GGA-PBEsol predicts that rhombohedral NbBPb2 in R3m has a volume of the conventional unit cell (hexagonal axes, 12 atoms) of 248.6 Å³ and a volume per atom of 20.72 Å³.
GGA-PBE predicts that hexagonal Na3P in P63/mmc has a unit cell volume (Z = 2) of 189.2 Å³ and a volume per atom of 23.65 Å³.
r²SCAN gives Hf2TiPt2NiAl3 in Amm2 a unit cell volume (Z = 2) of 292.5 Å³ and a volume per atom of 16.25 Å³.
GGA-PBEsol gives Cu2Sb-type MnAlGe in P4/nmm a unit cell volume (6 atoms) of 86.28 Å³.
GGA-PBE gives Rb3NbSe4 in P-421c a unit-cell volume of 608.6 Å³, a number of atoms in the cell of 16 and a volume per atom of 38.04 Å³.
RPBE gives orthorhombic BaLa2In2S7 in Pbam a cell volume (24 atoms) of 626.6 Å³ and a volume per atom of 26.11 Å³.
r2SCAN+rVV10 gives monoclinic Ag2Nb4O11 in C2/m a cell volume of 460.1 Å³ and a number of formula units Z of 2.
r2SCAN+rVV10 predicts that hexagonal VTe in P63/mmc has a unit cell volume of 183.9 Å³, a number of atoms in the cell of 8 and a volume per atom of 22.99 Å³.
r2SCAN+D3(BJ)-ATM gives monoclinic BaAu3TlIn2 in Pm a unit cell volume (Z = 2) of 344.7 Å³ and a volume per atom of 24.62 Å³.
GGA-PBEsol gives polar orthorhombic ZrO2 a unit cell volume of 134.7 Å³, a number of atoms in the cell of 12 and a volume per atom of 11.22 Å³.
MS1 predicts that tetragonal MgCd3Te4 in I-42m has a volume of the unit cell (16 atoms) of 557.6 Å³ and a volume per atom of 34.85 Å³.
OFR2 predicts that NiAs-type AlAs in P63/mmc has a unit cell volume (Z = 2) of 72.03 Å³ and a volume per atom of 18.01 Å³.
DFT-LDA predicts that cubic Ba2BiTaO6 in Fm-3m has a conventional cell volume (Z = 4) of 612.2 Å³ and a volume per atom of 15.30 Å³.
PET-MAD-S 1.6 (machine-learned potential) gives Ga4PAs2Sb in Pm a conventional cell volume of 188.2 Å³, a number of formula units Z of 1 and a volume per atom of 23.53 Å³.
PET-MAD-S 1.6 (machine-learned potential) gives C15 CaPd2 a cell volume V of 455.2 Å³, a number of formula units Z of 8 and a volume per atom of 18.97 Å³.
r²SCAN gives tetragonal CsCu3O4 in P4/mmm a unit cell volume (Z = 1) of 144.4 Å³.